| Crystal | Symmetry | Case | Theory | Formation energy [eV/atom] |
|---|---|---|---|---|
| zirconium vanadium carbide ZrVC | R3m | - | SevenNet-l3i5 (machine-learned potential) | -0.48 |
| MnAl$_{2}$ intermetallic | I4/mmm | no spin | DFT-r2SCAN | -0.06 |
| FeCo$_{3}$Pt intermetallic | R3m | - | DFT-r2SCAN | -0.11 |
| Na3MoO4Cl | P-43m | - | DFT-r2SCAN | -2.10 |
| zirconium arsenide Zr$_{3}$As$_{2}$ | Pnma | - | DFT-r2SCAN | -1.20 |
| Fe2Ge | Pbcm | - | DFT-r2SCAN | 0.04 |
| iron gallium arsenide Fe$_{3}$GaAs | P$\bar{6}$m2 | - | DFT-r2SCAN | -0.07 |
| niobium vanadium tin oxide NbVSn$_{2}$O$_{8}$ | Immm | - | DFT-PBEsol | -2.16 |